Simulation summary

iron gallium boride Fe6Ga2B (No. 189) by r²SCAN with spin-orbit coupling, self-consistent → self-consistent anisotropy constant K in r2SCAN 1.389 MJ/m³, self-consistent anisotropy energy per magnetic atom in r2SCAN 0.151 meV